Within r2SCAN, Sc<sub>5</sub>Pd<sub>6</sub>Ag in Immm, orthorhombic is found to have a real part of the dielectric function at 633 nm of -3.8 and an imaginary part of the dielectric constant at a wavelength of 633 nm of 5.9.
Within r²SCAN+SOC, NaTlMoBr<sub>6</sub> in P-31c, trigonal is found to have a μ<sub>orb</sub> of Br (spins ∥ c) of 0.005 μ_B.
Within r2SCAN, Li<sub>4</sub>SmY<sub>3</sub>S<sub>8</sub> in R-3m, rhombohedral is found to have an electron eff. mass (ab plane) of 0.50 mₑ and a c-axis electron effective mass of 0.61 mₑ.
BaO<sub>3</sub> in Aea2, orthorhombic was studied in r2SCAN, where its hole effective mass along the b axis equals 2.2 mₑ, its hole effective mass along the a axis equals 2.9 mₑ and its hole mass parallel to the c-axis equals 3.3 mₑ.